ZrHf$_3$Se$_8$ in P1, #1; DFT-PBEsol; cell volume per atom 22.2 A^3/atom
amorphous Si68Al22Ti10 oxide; DFT-r2SCAN (remark: a learned potential made the glass); ε$_s$ 4.825
TiLi$_2$Cs$_2$O$_4$ in P$\bar{1}$, #2, As incorporated on the O sublattice (As$_{O}$) (site 2 of 4), substituted fraction x = 1/16; CAM-B3LYP (remark: doubtful: it relaxed to a cell whose proportions differ from the given one's by over 8%); calculated maximum gap around the Fermi energy 4.216 eV; calculated gap between the highest occupied and lowest unoccupied levels 4.216 eV; net μ$_{spin}$ per cell 1 Bohr magnetons; largest single-site spin moment (m$_{max}$) 0.470 Bohr magnetons
SrCa2IrO5 in Immm; DFT-HSE06; calculated E$_g$^dir 0.95 eV